Simulation summary

tetragonal BiOCl in P4/nmm, at 600 K | r²SCAN+rVV10 | frequency below which phonons contribute 50% of κ$_{L}$ 57 cm⁻¹ | frequency below which phonons contribute 90% of κ$_{L}$ 359 cm⁻¹
N$_{2}$Sr$_{2}$Zn in No. 139, 600 K | r²SCAN | frequency below which phonons contribute 50% of κ$_{L}$ 75 cm⁻¹ | frequency below which phonons contribute 90% of κ$_{L}$ 177 cm⁻¹
AgAsGe$_{2}$Se$_{6}$ in No. 15, 300 K | r²SCAN+rVV10 | frequency below which phonons contribute 50% of κ$_{L}$ 32 cm⁻¹ | frequency below which phonons contribute 90% of κ$_{L}$ 164 cm⁻¹
H$_{7}$Mg$_{2}$Sm in No. 92, 300 K | r²SCAN | frequency below which phonons contribute 50% of κ$_{L}$ 57 cm⁻¹ | frequency below which phonons contribute 90% of κ$_{L}$ 306 cm⁻¹
BaO$_{8}$P$_{2}$V in No. 12, 600 K | r²SCAN+U | frequency below which phonons contribute 50% of κ$_{L}$ 133 cm⁻¹ | frequency below which phonons contribute 90% of κ$_{L}$ 485 cm⁻¹
CrMoS$_{4}$ in No. 187, 300 K | r²SCAN+rVV10 | frequency below which phonons contribute 50% of κ$_{L}$ 99 cm⁻¹ | frequency below which phonons contribute 90% of κ$_{L}$ 173 cm⁻¹
CoO$_{14}$S$_{2}$Te$_{2}$Y$_{2}$ in No. 2, 300 K | r²SCAN+U | frequency below which phonons contribute 50% of κ$_{L}$ 42 cm⁻¹
K$_{2}$Te$_{3}$ in No. 62, 300 K | r²SCAN+rVV10 | frequency below which phonons contribute 50% of κ$_{L}$ 25 cm⁻¹ | frequency below which phonons contribute 90% of κ$_{L}$ 55 cm⁻¹
Mn$_{3}$O$_{8}$Zn$_{2}$ in No. 186, 600 K | r²SCAN+U | frequency below which phonons contribute 50% of κ$_{L}$ 81 cm⁻¹ | frequency below which phonons contribute 90% of κ$_{L}$ 262 cm⁻¹
CrMoF6 in R-3, at 600 K | r²SCAN+U | frequency below which phonons contribute 50% of κ$_{L}$ 65 cm⁻¹ | frequency below which phonons contribute 90% of κ$_{L}$ 200 cm⁻¹
CrO$_{6}$PdTi in No. 102, 600 K | r²SCAN | frequency below which phonons contribute 50% of κ$_{L}$ 88 cm⁻¹ | frequency below which phonons contribute 90% of κ$_{L}$ 284 cm⁻¹
Mg$_{2}$Sb$_{2}$Zn in No. 156, 300 K | r²SCAN | frequency below which phonons contribute 50% of κ$_{L}$ 46 cm⁻¹ | frequency below which phonons contribute 90% of κ$_{L}$ 86 cm⁻¹
CrS$_{3}$Sb in No. 62, 600 K | r²SCAN+rVV10 | frequency below which phonons contribute 50% of κ$_{L}$ 75 cm⁻¹ | frequency below which phonons contribute 90% of κ$_{L}$ 177 cm⁻¹
AgIn$_{3}$P$_{2}$Te$_{2}$ in No. 115, 300 K | r²SCAN+rVV10 | frequency below which phonons contribute 50% of κ$_{L}$ 48 cm⁻¹ | frequency below which phonons contribute 90% of κ$_{L}$ 94 cm⁻¹
Ca$_{3}$GaNa$_{3}$P$_{4}$ in No. 186, 600 K | r²SCAN | frequency below which phonons contribute 50% of κ$_{L}$ 45 cm⁻¹ | frequency below which phonons contribute 90% of κ$_{L}$ 159 cm⁻¹
AlCr4S8 in F-43m, at 600 K | r²SCAN | frequency below which phonons contribute 50% of κ$_{L}$ 60 cm⁻¹ | frequency below which phonons contribute 90% of κ$_{L}$ 164 cm⁻¹
CoF$_{2}$O$_{3}$W in No. 63, 300 K | r²SCAN+U | frequency below which phonons contribute 50% of κ$_{L}$ 75 cm⁻¹ | frequency below which phonons contribute 90% of κ$_{L}$ 736 cm⁻¹
AgAlMg$_{2}$Te$_{4}$ in No. 121, 300 K | r²SCAN+rVV10 | frequency below which phonons contribute 50% of κ$_{L}$ 24 cm⁻¹ | frequency below which phonons contribute 90% of κ$_{L}$ 71 cm⁻¹
Na4OsH6 in R-3c, at 300 K | r²SCAN | frequency below which phonons contribute 50% of κ$_{L}$ 46 cm⁻¹ | frequency below which phonons contribute 90% of κ$_{L}$ 103 cm⁻¹
CeLi$_{2}$P$_{2}$ in No. 164, 600 K | r²SCAN | frequency below which phonons contribute 50% of κ$_{L}$ 57 cm⁻¹ | frequency below which phonons contribute 90% of κ$_{L}$ 186 cm⁻¹
HfPt$_{4}$Sb$_{4}$Zr$_{2}$ in No. 121, 600 K | r²SCAN | frequency below which phonons contribute 50% of κ$_{L}$ 41 cm⁻¹ | frequency below which phonons contribute 90% of κ$_{L}$ 94 cm⁻¹
Ru2Ge3 in Pbcn, at 300 K | r²SCAN | frequency below which phonons contribute 50% of κ$_{L}$ 48 cm⁻¹ | frequency below which phonons contribute 90% of κ$_{L}$ 173 cm⁻¹
GeO$_{5}$SnSr in No. 15, 600 K | r²SCAN | frequency below which phonons contribute 50% of κ$_{L}$ 65 cm⁻¹ | frequency below which phonons contribute 90% of κ$_{L}$ 272 cm⁻¹
HfHo$_{2}$S$_{5}$ in No. 62, 300 K | r²SCAN | frequency below which phonons contribute 50% of κ$_{L}$ 41 cm⁻¹ | frequency below which phonons contribute 90% of κ$_{L}$ 106 cm⁻¹